Computed values

DFT-HSE06 gives the C–vacancy complex (CSi–VN) in β-silicon nitride (remark: C_Si–v_N(-3) can rearrange into a lower defect; C_Si–v_N can rearrange into a lower defect; C_Si(-4) can rearrange into a lower defect; some electrons of C_Si(-4) may be the host's own; C_Si(-4) may not be converged) a binding energy (positive if they attract) (Fermi level at the conduction band's bottom) of -0.20 eV.